Calculated properties

1. Ge3As4 in P-43m: r²SCAN shifted to the HSE06 gap direct absorption at 589 nm 37 per μm, efficiency of an ideal solar cell 0.5 μm thick by direct absorption 15.9 %
2. SrHgSi in P6$_3$/mmc: PET-MAD-S 1.6 (machine-learned potential) lowest optical phonon at the zone centre (negative if imaginary) 49.91 cm⁻¹
3. Li$_2$V(AsO$_4$)(CO$_3$) in P2$_1$/m: HSE06 calculated least direct gap 3.37 eV
4. B3 beryllium sulfide, +3% biaxial strain in the (001) plane, other dimensions held: r²SCAN lowest optical phonon at the zone centre (negative if imaginary) 507.4 cm⁻¹